Formula  Space group  System  Method  Result
Ti2Pt2GeSi  R3m  -3% biaxial strain in the (0001) plane, other dimensions held  MACE-MPA-0 (machine-learned potential)  energy relative to the unstrained cell 40.96 meV/atom; mean in-plane stress, positive in tension -13.37 GPa
Li2ScTlS2Se2  P1  -1.5% uniaxial strain along [010]  PBEsol  energy relative to the unstrained cell 0.272 meV/atom; uniaxial stress, positive in tension -0.231 GPa
hexagonal InGaO$_{3}$  -  +1.6% (11-20) biaxial strain, out-of-plane dimension fixed  PBEsol  energy relative to the unstrained cell 6.801 meV/atom; mean in-plane stress, positive in tension 6.113 GPa
CsRb$_{3}$H$_{4}$Se$_{4}$  P1  under uniaxial strain of -3% in the [100] direction, other dimensions fixed  r2SCAN  energy relative to the unstrained cell 2.934 meV/atom; uniaxial stress, positive in tension -1.087 GPa